Simulation summary

According to DFT (LDA), IrRu (P4/nmm) has a volume of the unit cell of 53.98 Å³ and a number of formula units Z of 2.

According to PBE+D3, uvarovite (Cr2Ca3Si3O12) has a unit cell volume (Z = 8) of 1738 Å³ and a volume per atom of 10.86 Å³.

At the DFT-r2SCAN level, Li2Sc3Zr5N9 (P2/m) shows a unit cell volume (Z = 2) of 432.1 Å³ and a volume per atom of 11.37 Å³.

At the DFT-r2SCAN level, Pt2MgLu (Fm-3m) shows a unit cell volume (16 atoms) of 286.2 Å³ and a volume per atom of 17.89 Å³.

At the optB88-vdW level, TiGe2 (I4/mmm) shows a volume of the unit cell (6 atoms) of 102.8 Å³ and a volume per atom of 17.14 Å³.

According to DFT-PBE, In2CTe (R3m) has a volume of the unit cell (hexagonal axes, 12 atoms) of 308.3 Å³ and a volume per atom of 25.69 Å³.

According to DFT-PBEsol, MnScBC (P4mm) has a cell volume (Z = 2) of 85.28 Å³.

At the PET-OMat-S (machine-learned potential) level, NbYO4 (Cmmm) shows a volume of the conventional unit cell of 163.9 Å³, a number of atoms in the cell of 12 and a volume per atom of 13.66 Å³.

According to r2SCAN+U+rVV10, VMgCs2Cl6 (P-3m1) has a cell volume (Z = 1) of 272.3 Å³ and a volume per atom of 27.23 Å³.

According to GAM, Ni2Ru3GeSi4 (Amm2) has a unit-cell volume (Z = 2) of 237.0 Å³.

According to optB86b-vdW, α-As2Te3 has a volume of the conventional unit cell of 571.8 Å³ and a number of atoms in the cell of 20.

According to MACE-MPA-0 (machine-learned potential), AgNa2CsO2 (I4/mmm) has a unit-cell volume (12 atoms) of 239.2 Å³.